orthorhombic CuHfInS4 (space group Imma), Al on the Hf site / r²SCAN with HSE06 band edges / transition level above valence band (0/-1): 0.02 eV / transition level below conduction band (0/-1): 1.28 eV
Sn(PF6)F (space group P1), Cl on F's site, site 1a at 0.54 0.92 0.87 / r²SCAN+rVV10 with HSE06 band edges / transition level above valence band (+1/0): 1.91 eV / transition level below conduction band (+1/0): 4.34 eV
breyite (CaO3Si) (space group P-1), Ca vacancy, atomic position 2i: 0.41, 0.77, 0.35 / HSE06 / transition level above valence band (+2/+1): 0.14 eV / transition level below conduction band (+2/+1): 6.46 eV / transition level above valence band (+1/0): 0.70 eV / transition level below conduction band (+1/0): 5.90 eV / transition level above valence band (0/-1): 1.48 eV / transition level below conduction band (0/-1): 5.13 eV
ZrO2 (space group P42/nmc), Rh on Zr's site / HSE06 (remark: further charges may be stable) / transition level above valence band (+3/+2): 0.73 eV / transition level below conduction band (+3/+2): 4.99 eV / transition level above valence band (+2/0): 1.65 eV / transition level below conduction band (+2/0): 4.07 eV / transition level above valence band (0/-1): 2.44 eV / transition level below conduction band (0/-1): 3.28 eV
hexagonal MoSe4W (space group P-6m2), antisite Se on the W sublattice / HSE06 (remark: further charges may be stable) / transition level above valence band (0/-1): 0.96 eV / transition level below conduction band (0/-1): 0.46 eV
tetragonal O6Sc2W (space group P42/mnm), H interstitial defect / HSE06 (remark: further charges may be stable) / transition level above valence band (+1/0): 3.37 eV / transition level below conduction band (+1/0): 0.56 eV
triclinic C7H7NO6Sr (space group P-1), C vacancy, atomic position 2i: 0.18, 0.68, 0.91 / HSE06 / transition level above valence band (+1/0): 1.49 eV / transition level below conduction band (+1/0): 3.28 eV
rhombohedral GaLaO3 (space group R-3c), O self-interstitial / HSE06 / transition level above valence band (0/-2): 3.02 eV / transition level below conduction band (0/-2): 2.45 eV
cubic CdSe8Zn7 (space group F-43m), Zn self-interstitial / HSE06 (remark: further charges may be stable) / transition level above valence band (+2/+1): 2.13 eV / transition level below conduction band (+2/+1): 0.08 eV / transition level above valence band (+1/0): 2.19 eV / transition level below conduction band (+1/0): 0.02 eV
rhombohedral AlGaO3 (space group R32), Si on the Al site / HSE06 / transition level above valence band (+1/0): 6.00 eV / transition level below conduction band (+1/0): 0.03 eV
rutile GeO2, N on the O site / HSE06 / transition level above valence band (0/-1): 2.24 eV / transition level below conduction band (0/-1): 1.50 eV
rhombohedral B6Ba7O18Zr (space group R-3), H interstitial defect / HSE06 / transition level above valence band (+1/-1): 3.43 eV / transition level below conduction band (+1/-1): 2.31 eV
monoclinic Rb2ScTe4Y (space group P2/m), F on the Te site, lattice site 2m, reduced coordinates (0.24, 0, 0.7) / r²SCAN+rVV10 with HSE06 band edges / transition level above valence band (+1/0): 1.70 eV / transition level below conduction band (+1/0): 0.06 eV
4H-SiC (space group P63mc), F on C's site next to P on C's site / r²SCAN (remark: F_C–P_C(+4) may not be converged) / transition level above valence band (+4/+2): -0.18 eV
monoclinic Ga4MgO7 (space group C2/c), Li on the Mg site / r²SCAN with HSE06 band edges (remark: further charges may be stable) / transition level above valence band (0/-1): 1.64 eV / transition level below conduction band (0/-1): 2.86 eV
tetragonal AgInS4Zn2 (space group I-42m), S vacancy / r²SCAN with HSE06 band edges / transition level above valence band (+2/0): 0.78 eV / transition level below conduction band (+2/0): 1.40 eV
CuAu-ordered AlGaN2, Si on the Al site / HSE06 / transition level above valence band (+1/0): 4.12 eV / transition level below conduction band (+1/0): 0.05 eV
AgBiF4 (space group P4/mmm), interstitial H / HSE06 / transition level above valence band (+1/-1): 3.08 eV / transition level below conduction band (+1/-1): 0.73 eV
orthorhombic Cs2Te3 (space group Cmc21), H interstitial defect / HSE06 / transition level above valence band (+1/0): 0.80 eV / transition level below conduction band (+1/0): 0.37 eV / transition level above valence band (0/-1): 1.12 eV / transition level below conduction band (0/-1): 0.05 eV
monoclinic Ag2CdGeSe3Te (space group Cm), F on the Te site / r²SCAN+rVV10 with HSE06 band edges (remark: further charges may be stable) / transition level above valence band (+1/-1): 0.61 eV / transition level below conduction band (+1/-1): 0.08 eV
tetragonal IO4Rb (space group I41/a), H interstitial defect / r²SCAN with HSE06 band edges / transition level above valence band (+1/0): 2.80 eV / transition level below conduction band (+1/0): 1.77 eV / transition level above valence band (0/-1): 2.85 eV / transition level below conduction band (0/-1): 1.72 eV
orthorhombic Au2O10Se3 (space group Cmc21), Co on the Au site / DD-RSH-CAM / transition level above valence band (+1/0): 0.55 eV / transition level below conduction band (+1/0): 3.44 eV / transition level above valence band (0/-1): 1.94 eV / transition level below conduction band (0/-1): 2.05 eV
InGaZnO glass (atomic ratio In:Ga:Zn:O = 14.3:14.3:14.3:57.1), Ir on the Ga site, site-to-site average / HSE06 (remark: this method failed its lab check; a learned potential made the glass; often metastable) / transition level above valence band (0/-1): 3.36 eV / transition level below conduction band (0/-1): -0.69 eV / transition level above valence band (-1/-2): 3.30 eV / transition level below conduction band (-1/-2): -0.62 eV / transition level above valence band (0/-2): 3.35 eV / transition level below conduction band (0/-2): -0.66 eV
zinc-blende GeSi, complex formed by a Si vacancy and an O interstitial defect, long-range-ordered alloy / r²SCAN (remark: v_Si–O_i(-1) can rearrange into a lower defect; v_Si–O_i(-2) can rearrange into a lower defect) / transition level above valence band (-1/-2): 0.69 eV
tetragonal PtRuSn2Ta2 (space group I-42d), N on the Sn site / r²SCAN with HSE06 band edges / transition level above valence band (+1/0): 0.24 eV / transition level below conduction band (+1/0): 1.21 eV / transition level above valence band (0/-1): 0.39 eV / transition level below conduction band (0/-1): 1.06 eV / transition level above valence band (-1/-2): 0.90 eV / transition level below conduction band (-1/-2): 0.55 eV
tetragonal As4BeSn2Zn (space group I-4), Al on the Zn site / HSE06 / transition level above valence band (+1/0): 1.15 eV / transition level below conduction band (+1/0): 0.00 eV
tetragonal K2O12P4Sr (space group I-4), N on the O site, at (x, y, z) = (0.05, 0.8, 0.57), Wyckoff 8g / HSE06 / transition level above valence band (+1/0): 0.17 eV / transition level below conduction band (+1/0): 7.47 eV / transition level above valence band (0/-1): 2.73 eV / transition level below conduction band (0/-1): 4.92 eV
orthorhombic NbO4Sc (space group Pnc2), N on the O site, 4c site (0.34, 0.74, 0.57) / HSE06 (remark: further charges may be stable) / transition level above valence band (+3/-1): 1.94 eV / transition level below conduction band (+3/-1): 2.97 eV
monoclinic F2Ge2Ho3LiO8 (space group C2/c), Li vacancy / HSE06 (remark: further charges may be stable; 4f levels left out) / transition level above valence band (0/-1): 0.89 eV / transition level below conduction band (0/-1): 5.29 eV
baddeleyite-type HfO2, Ta interstitial defect / r²SCAN with HSE06 band edges / transition level above valence band (+5/+4): 2.14 eV / transition level below conduction band (+5/+4): 3.55 eV / transition level above valence band (+4/+3): 2.96 eV / transition level below conduction band (+4/+3): 2.72 eV / transition level above valence band (+3/+2): 3.23 eV / transition level below conduction band (+3/+2): 2.45 eV
monoclinic LaO4Sb (space group P21/c), antisite Sb on the La sublattice / HSE06 (remark: further charges may be stable) / transition level above valence band (+2/0): 2.07 eV / transition level below conduction band (+2/0): 2.89 eV
rhombohedral O3SrTi (space group R-3c), H interstitial defect / HSE06 (remark: By its imaginary polar vibration the perfect crystal would distort at 0 K, and these numbers are for the undistorted form) / transition level above valence band (+1/0): 3.40 eV / transition level below conduction band (+1/0): 0.00 eV